Simulation summary

Within PET-OMat-S (machine-learned potential), CaAuLi (Imm2) is found to have a volume of the unit cell of 268.1 Å³ and a number of atoms in the cell of 12. Pb3Ge5 (Pmm2) was studied in HSE06 hybrid DFT, where its volume of the unit cell (Z = 1) equals 234.9 Å³. Within PET-MAD-S 1.6 (machine-learned potential), ordered Si0.5Ge0.5 (R-3m) is found to have a cell volume (hexagonal axes, 12 atoms) of 256.6 Å³. MnNiSe2O8 (P-3m1) was studied in DFT (PBEsol) (remark: not the ground state), where its conventional cell volume equals 151.3 Å³ and its number of atoms in the cell equals 12. Within MACE-MPA-0 (machine-learned potential), Nb2Co2GaSb (I-42d) is found to have a volume of the conventional unit cell (Z = 4) of 401.3 Å³ and a volume per atom of 16.72 Å³. NaAsS2 (P21/c) was studied in DFT-LDA, where its unit cell volume (Z = 4) equals 337.8 Å³ and its volume per atom equals 21.11 Å³. Within r2SCAN meta-GGA, NaBa3BiO6 (R-3c) is found to have a volume of the unit cell (hexagonal axes, Z = 6) of 1142 Å³. rutile CuF2 (P42/mnm) was studied in r2SCAN meta-GGA, where its unit-cell volume equals 66.93 Å³ and its number of formula units Z equals 2. Cd6MgTe7 (R3m) was studied in r2SCAN meta-GGA, where its volume of the conventional unit cell (hexagonal axes) equals 1472 Å³ and its number of formula units Z equals 3. Nb2Si (I4/mcm) was studied in r2SCAN meta-GGA, where its volume of the conventional unit cell equals 195.6 Å³ and its number of atoms in the cell equals 12. Within DFT (PBEsol), Ti7Pb4 (R-3m) is found to have a volume of the unit cell (hexagonal axes) of 634.9 Å³ and a number of formula units Z of 3. Within r2SCAN meta-GGA, Pd4NiAuSn2 (Pmmm) is found to have a unit cell volume of 126.9 Å³ and a number of formula units Z of 1.